Calculated properties

With an optimally tuned hybrid with spin-orbit coupling, we obtain for silicon monotelluride (space group Cmc2_1) a calculated energy gap of 1.04 eV. Measurements on SiTe (amorphous) find an optical gap of 1.24 eV (mobility edge to mobility edge transition, pump-probe reflectivity).
Calculations on At2ClGd (space group C2/m) with r2SCAN+rVV10 yield a calculated direct band gap of 2.08 eV and a calculated electronic band gap E_g with SOC included of 1.46 eV.
Calculations on O6Ra2SnZr (space group Fm-3m) with DFT-r2SCAN yield an electric field gradient V_zz at Ra of 0.00 ×10²¹ V/m², an electric field gradient V_zz at Zr of 0.00 ×10²¹ V/m², an electric field gradient V_zz at Sn of 0.00 ×10²¹ V/m², an electric field gradient V_zz at O of 5.82 ×10²¹ V/m², an asymmetry parameter η of the O EFG tensor of 0.00 and a modulus of the oxygen nuclear quadrupole coupling e²Qq/h of 3.60 MHz.
Calculations on crystalline AlOs on a-HfO2, interfacial oxygen 2 nm⁻² with r2SCAN with HSE06 band edges (remark: a learned potential made the glass; doubtful) yield a p-type Schottky barrier of 3.656 eV.
Calculations on AsCoSn (space group P2_1/c) with DFT-r2SCAN yield a density of states at the Fermi level with spin-orbit coupling of 0.45 per eV per atom.
With r2SCAN with HSE06 band edges, we obtain for a lithium atom occupying a magnesium lattice site in inverse spinel magnesium gallium oxide (space group Imma) (remark: further charges may be stable) a ZPL energy for electron capture by the 0 charge state of 2.99 eV, a lattice relaxation energy for electron capture by the 0 charge state of 1.18 eV, an average phonon energy for electron capture in charge state 0 of 58 meV, a lower limit on the Huang–Rhys factor for electron capture by a center of charge 0 of 20.3, a classical activation energy for non-radiative electron capture by a centre of charge 0 of 0.70 eV and a PL peak position for radiative electron capture by the 0 charge state of 1.81 eV.
With DFT-r2SCAN, we obtain for Cu3NbS2Se2 (space group Cmm2) an α_h of 0.105, a polaronic binding energy of a hole of 4.4 meV, a h⁺ polaron eff. mass of 0.77 m0 and a mean energy of the longitudinal polar phonons of 42 meV.
With DFT-HSE06, we obtain for IrSSi (space group P2_1/c) a calculated direct band gap of 2.00 eV, a calculated electronic band gap E_g with SOC included of 1.83 eV, a crystal density of 8.92 g/cm^3 and an energy above the lowest-energy combination of other phases of -21 meV atom⁻¹.
With r2SCAN+DMFT at 600 K with a fixed double counting, we obtain for Ru3Si2V (space group Cmcm) (double counting: fixed, bands: r2scan, kelvin: 600) a magnetic-ion share of the DMFT DOS at the gap edge where that share is smaller (0 if gapless or if a wide band sets the gap) of 0.00 %.
Calculations on Cu2In3IrMg3 (space group P-62m) with DFT-r2SCAN yield a number of 5d electrons per iridium atom in filled states of 8.5, an iridium 5d band centre (filled states only, Fermi level at zero) of -2.36 eV, a number of 3d electrons per copper atom in filled states of 9.8, a copper 3d band centre (filled states only, Fermi level at zero) of -3.21 eV, a number of 5s electrons per indium atom in filled states of 1.4 and an indium 5s band centre (filled states only, Fermi level at zero) of -5.79 eV.
Calculations on CuAlS2(110) deposited on CuGaS2(110) with r2SCAN+rVV10 with dielectric-dependent hybrid r2SCAN band edges (remark: this method missed its lab check) yield a CBO (CuAlS2 relative to CuGaS2) of 0.75 eV.
With evGW@r2SCAN, we obtain for CGeSiSn (space group I2_12_12_1) (uniaxial [010] strain of +2%, laterally clamped) a calculated energy gap of 0.92 eV.